DFT results

crystal	symmetry	system	theory	result
KNa2Cl3	P-3m1	-	PET-OMAD-S (machine-learned potential)	elastic stiffness constant C44 17.06 GPa; Poisson's ratio (Voigt–Reuss–Hill average) 0.255; longitudinal sound velocity v_l (polycrystalline) 4.303 km/s; polycrystalline transverse sound velocity 2.466 km/s; Debye temperature derived from elastic moduli 280.3 K
EuGd2O4	Fd-3m	recoil-free γ-ray resonance absorption by europium-151	r²SCAN	Eu Mössbauer shift δ (w.r.t. EuF3) -9.8 mm/s; eQV_zz(Eu) 0.04 mm/s; electric field gradient (EFG) V_zz at europium nuclei 0.036 ×10²¹ V/m²; europium electric field gradient (EFG) asymmetry parameter 0.61